Computed values

At the r2SCAN meta-GGA level, Ba2Pd6AuBi (space group R-3) shows a Ba 5p orbital occupancy per atom of 6.0, a barycentre of the filled part of the Ba 5p band referenced to the Fermi energy of -13.96 eV, a Pd 4d orbital occupancy per atom of 9.5, a barycentre of the filled part of the Pd 4d band referenced to the Fermi energy of -2.59 eV, an Au 5d orbital occupancy per atom of 9.7 and a barycentre of the filled part of the Au 5d band referenced to the Fermi energy of -4.60 eV.

At the r2SCAN meta-GGA level, Cr6AlSn (space group R-3) shows a Sn 5p orbital occupancy per atom of 3.3 and a barycentre of the filled part of the Sn 5p band referenced to the Fermi energy of -3.77 eV.

According to r2SCAN meta-GGA, GdYSe2F2 (space group P4mm) has a Se 4p orbital occupancy per atom of 4.6, a barycentre of the filled part of the Se 4p band referenced to the valence band edge E_v of -1.95 eV, a F 2p orbital occupancy per atom of 5.6 and a barycentre of the filled part of the F 2p band referenced to the valence band edge E_v of -6.29 eV.

According to r2SCAN+rVV10, As2TeSeI2 (space group Pm) has an As 4s orbital occupancy per atom of 1.9, a barycentre of the filled part of the As 4s band referenced to the valence band edge E_v of -10.13 eV, an As 4p orbital occupancy per atom of 2.8, a Te 5s orbital occupancy per atom of 1.9, a barycentre of the filled part of the Te 5s band referenced to the valence band edge E_v of -10.69 eV and a Te 5p orbital occupancy per atom of 4.0.